Formula	Space group	Theory	Result
orthorhombic Al1 Mn2 O7 Sr2 Y1	Ima2	r²SCAN+U	unit-cell volume 715.5 Å³; number of atoms in the cell 52
hexagonal Mo$_2$GaC	P-6m2, hexagonal	MACE-MPA-0 (machine-learned potential)	conventional cell volume 51.30 Å³; number of formula units Z 1
SrPtAl3	Fmm2	PBEsol	unit-cell volume 409.0 Å³; number of atoms in the cell 20
monoclinic Bi$_2$Pd	-	SevenNet-l3i5 (machine-learned potential)	unit-cell volume 313.6 Å³; number of formula units Z 4
monoclinic Mg$_2$Hg$_3$SSe$_4$	Cm, monoclinic	r²SCAN	unit cell volume 549.6 Å³; number of formula units Z 2
orthorhombic Ga$_5$P$_2$Sb$_3$	Imm2, orthorhombic	PET-OMAD-S (machine-learned potential)	unit cell volume 494.6 Å³; number of formula units Z 2
tetragonal YMnAu$_4$	P4/mmm, tetragonal	r²SCAN	unit cell volume 113.6 Å³; number of formula units Z 1
beta-elemental tin	-	PET-MAD-S 1.6 (machine-learned potential)	conventional cell volume (4 atoms) 110.3 Å³
rhombohedral Y$_2$IrNi$_3$	R-3m, rhombohedral	PET-OMat-S (machine-learned potential)	unit-cell volume (hexagonal axes) 287.8 Å³; number of atoms in the cell 18
cubic Rb$_2$NaLuI$_6$	Fm-3m, cubic	r²SCAN+rVV10	unit cell volume 1713 Å³; number of atoms in the cell 40
monoclinic CuCd$_2$InSe$_4$	Cm, monoclinic	SOGGA	conventional cell volume (16 atoms) 412.9 Å³
orthorhombic Sn$_3$SSe$_2$	Immm, orthorhombic	rev-vdW-DF2	cell volume V 328.9 Å³; number of atoms in the cell 12
orthorhombic Mg$_3$SiO$_4$F$_2$	Pnma, orthorhombic	r²SCAN	cell volume V 420.4 Å³; number of formula units Z 4
CoZnSn	Cmcm	r²SCAN	volume of the unit cell (12 atoms) 183.6 Å³
hexagonal tin(IV) oxide	P6$_2$22, hexagonal	PBE	unit cell volume (Z = 3) 209.5 Å³; volume per atom 23.28 Å³
NaGe5	P-421m	LDA	unit-cell volume (12 atoms) 240.7 Å³; volume per atom 20.06 Å³
trigonal InAlN$_2$	P3m1, trigonal	PBE+D3(BJ)	unit cell volume 52.26 Å³; number of formula units Z 1
orthorhombic Ag$_3$AuGa	Pnma, orthorhombic	r²SCAN	unit cell volume (Z = 4) 342.0 Å³
orthorhombic Eu$_2$BrClF$_2$	Pmma, orthorhombic	r²SCAN	cell volume 245.8 Å³; number of formula units Z 2
Ga2Si2O7	P21/c	HSE06	unit cell volume 242.9 Å³; number of formula units Z 2
monoclinic ScGaN$_2$	C2/m, monoclinic	PET-OMAD-S (machine-learned potential)	unit-cell volume (8 atoms) 82.23 Å³
orthorhombic Ga$_2$AlP$_3$	Imm2, orthorhombic	r²SCAN	volume of the unit cell 244.4 Å³; number of atoms in the cell 12; volume per atom 20.37 Å³
tetragonal In$_4$Ga$_2$Sb$_3$As$_3$	P-4m2, tetragonal	BLYP	unit cell volume (12 atoms) 399.8 Å³
Ag22Cd14Zn8S9	Amm2	r²SCAN+rVV10	volume of the conventional unit cell 1978 Å³; number of atoms in the cell 106